Simulation summary

We ran LDA on CuMg₂Sn in P4/mmm (keeping the Mg₂AuSn lattice) and found that its density of states within about 0.2 eV of the Fermi energy is 0.349 states/eV per atom.
We ran r2SCAN-L on C₄PbSi₄Sn in P3m1 and found that its density of states within about 0.2 eV of the Fermi energy is 0.160 states/eV per atom.
When Al₄NbRu₅ in P4/mmm is calculated with r2SCAN+D3(BJ)-ATM, the density of states within about 0.2 eV of the Fermi energy is 0.567 states/eV per atom.
We ran LDA on CrIr3 in Pm-3m (-0.75% biaxial strain in the (110) plane) and found that its density of states within about 0.2 eV of the Fermi energy is 0.736 states/eV per atom, its average Fermi velocity is 5.452 10⁵ m/s, its near-E_F spin polarization is 34.97 %, its highest spin moment of any atom is 1.332 Bohr magnetons, its energy relative to the unstrained structure is 4.065 meV/atom and its average of the two in-plane principal stresses (tension taken as positive) is -6.442 GPa.
When SnSi2CGe2 in I-4m2 is calculated with LDA (remark: doubtful), the density of states within about 0.2 eV of the Fermi energy is 0.348 states/eV per atom.
We ran r²SCAN on a (0001) slab of Pd₃Rh₂ (~11 Å thick ({111} of the parent cubic lattice), outermost Rh replaced by Ru) and found that its density of states within about 0.2 eV of the Fermi energy is 1.442 states/eV per atom.
We ran r²SCAN on AgIn2Br7 in R-3m and found that its density of states within about 0.2 eV of the Fermi energy is 0.363 states/eV per atom.
We ran WC on Al₆CoGa₂ in P6̄2m and found that its density of states within about 0.2 eV of the Fermi energy is 0.300 states/eV per atom.
We ran rMS-RPBEl on Au₃GeMg₄ in R3̄m and found that its density of states within about 0.2 eV of the Fermi energy is 0.291 states/eV per atom.
When InIr₂Mo in P4/mmm is calculated with LDA, the density of states within about 0.2 eV of the Fermi energy is 0.494 states/eV per atom and the average Fermi velocity is 6.228 10⁵ m/s.
We ran PBEsol on F₆PtTa in Fm3̄m and found that its density of states within about 0.2 eV of the Fermi energy is 0.930 states/eV per atom.
We ran r²SCAN on Ga₂Pt₃Sr in P6/mmm and found that its density of states within about 0.2 eV of the Fermi energy is 0.237 states/eV per atom.
When HfScSnZn in P4mm is calculated with WC, the density of states within about 0.2 eV of the Fermi energy is 1.041 states/eV per atom and the average Fermi velocity is 2.494 10⁵ m/s.
We ran WC on tantalum dioxide in P4₂/mnm (keeping the VO₂ lattice) and found that its density of states within about 0.2 eV of the Fermi energy is 0.420 states/eV per atom.
We ran vdW-DF-cx on Pd5In2Cu in I4/mmm (remark: doubtful) and found that its density of states within about 0.2 eV of the Fermi energy is 0.439 states/eV per atom.
We ran r²SCAN on a (112̄0) slab of Al₂CoTi (~8 Å thick, indexed on the ordered crystal's axes, outermost Al replaced by Cu) (remark: doubtful: the run may have ended in a false, metastable or unconverged electronic or spin state) and found that its density of states within about 0.2 eV of the Fermi energy is 0.676 states/eV per atom, its near-E_F spin polarization is -5.26 % and its highest spin moment of any atom is 1.791 Bohr magnetons.
When the (101̄1) facet of Cu₂Sb₃ in R3̄c (8.4 Å thick) is calculated with HSE06, the density of states within about 0.2 eV of the Fermi energy is 0.364 states/eV per atom.
We ran HSE06 on C₄GeHf₂Si₃ in R3m (external pressure of 6 GPa) and found that its density of states within about 0.2 eV of the Fermi energy is 0.239 states/eV per atom.
We ran LDA on CoGaMn₂ in F4̄3m (+2.4% (001) biaxial strain) (remark: doubtful) and found that its density of states within about 0.2 eV of the Fermi energy is 0.333 states/eV per atom, its average Fermi velocity is 1.674 10⁵ m/s, its near-E_F spin polarization is 65.25 %, its highest spin moment of any atom is 2.269 Bohr magnetons, its energy relative to the unstrained structure is 10.54 meV/atom and its average of the two in-plane principal stresses (tension taken as positive) is 6.608 GPa.
When the (001) surface of AuCuIn in I4/mmm (13.6 Å film) is calculated with PBEsol, the density of states within about 0.2 eV of the Fermi energy is 0.317 states/eV per atom.
We ran PBEsol on B₄ScV in Immm (keeping the ScTaB₄ lattice) and found that its density of states within about 0.2 eV of the Fermi energy is 0.209 states/eV per atom, its orientationally averaged unscreened plasma frequency is 2.973 eV and its product of resistivity and electron mean free path, averaged over directions is 24.90 10⁻¹⁶ Ω m².
When MoNb₆Os in Pmmm is calculated with LDA, the density of states within about 0.2 eV of the Fermi energy is 0.660 states/eV per atom.
When LaPtSn in P-6m2 (-2.4% biaxial strain in the (11-20) plane) is calculated with r²SCAN, the density of states within about 0.2 eV of the Fermi energy is 0.392 states/eV per atom, the average Fermi velocity is 5.085 10⁵ m/s and the average of the two in-plane principal stresses (tension taken as positive) is -2.413 GPa.
When BaGaPdSr in R3m (external pressure of 4 GPa) is calculated with LDA, the density of states within about 0.2 eV of the Fermi energy is 0.979 states/eV per atom and the average Fermi velocity is 3.186 10⁵ m/s.